| Compound | Symmetry | System | Functional | Remark | Result |
|---|---|---|---|---|---|
| Cr$_2$B$_3$ | Cmcm, #63 | +2.4% shear deformation between [100] and [001] | PBEsol+DMFT | - | electronic heat capacity coefficient γ 11.035 mJ/(mol K²) |
| W$_2$Fe$_{21}$B$_6$ | Fm$\bar{3}$m, #225 | - | r²SCAN | - | energy above hull 53 meV/atom; cohesive energy 5.32 eV/atom; states at Fermi level 0.43 per eV per atom; unenhanced Sommerfeld coefficient 29.6 mJ/(mol K²); density 8.81 g/cm³; formation energy with spin-orbit coupling -0.111 eV/atom |
| nickeline (NiAs) | P6$_3$/mmc, #194 | element: Ni | a learned potential, harmonic, at constant volume, without any electrons' part, on a structure that the potential relaxed and DFT didn't | - | harmonic heat capacity at 298 K by a learned potential 46.8 J/(mol K) |
| Y6SbTe3S2 | C2/m | - | r2SCAN+rVV10 | - | energy above hull 53 meV/atom; cohesive energy 5.32 eV/atom; states at Fermi level 0.40 per eV per atom; unenhanced Sommerfeld coefficient 11.3 mJ/(mol K²); density 5.80 g/cm³; formation energy with spin-orbit coupling -1.773 eV/atom |
| Ag$_6$(AsF$_6$)F$_6$ | R$\bar{3}$, #148 | - | r²SCAN | - | energy above hull 32 meV/atom; cohesive energy 3.16 eV/atom; states at Fermi level 0.36 per eV per atom; unenhanced Sommerfeld coefficient 16.1 mJ/(mol K²); density 5.35 g/cm³ |
| Ga2SiSe | I-42d | - | r²SCAN | - | vibrational entropy (50 K) 14.4 J/(mol K); vibrational entropy (100 K) 43.6 J/(mol K); vibrational entropy (200 K) 92.4 J/(mol K); vibrational entropy (298 K) 127.2 J/(mol K); vibrational entropy (600 K) 193.6 J/(mol K); vibrational entropy (1000 K) 243.6 J/(mol K) |
| YbNiSi2 | Cmcm | - | r²SCAN | - | vibrational entropy (50 K) 10.0 J/(mol K); vibrational entropy (100 K) 34.4 J/(mol K); vibrational entropy (200 K) 79.6 J/(mol K); vibrational entropy (298 K) 113.6 J/(mol K); vibrational entropy (600 K) 179.2 J/(mol K); vibrational entropy (1000 K) 229.2 J/(mol K) |
| SrMg$_8$Pd$_4$ | I4/mmm, #139 | - | r²SCAN | - | energy above hull 39 meV/atom; cohesive energy 2.92 eV/atom; states at Fermi level 0.40 per eV per atom; unenhanced Sommerfeld coefficient 12.3 mJ/(mol K²); density 4.60 g/cm³ |
| VCuIn | P4/nmm, #129 | - | PBEsol+DMFT | - | electronic heat capacity coefficient γ 4.587 mJ/(mol K²) |
| glassy silicon germanium oxide (Ge/(Si+Ge) = 0.3) | - | - | r2SCAN+rVV10 | a learned potential made the glass; the cells have voids | vibrational entropy at 300 K 1.88 k_B per atom; zero-point energy 97.2 meV/atom |
| TiNb14Mo | Cmmm | - | r²SCAN | - | energy above hull 11 meV/atom; cohesive energy 6.28 eV/atom; states at Fermi level 1.29 per eV per atom; unenhanced Sommerfeld coefficient 48.6 mJ/(mol K²); density 8.43 g/cm³ |
| Ca$_2$RhN$_2$ | C2/m, #12 | - | r²SCAN | - | energy above hull 51 meV/atom; cohesive energy 4.56 eV/atom; states at Fermi level 0.17 per eV per atom; unenhanced Sommerfeld coefficient 2.05 mJ/(mol K²); density 4.45 g/cm³ |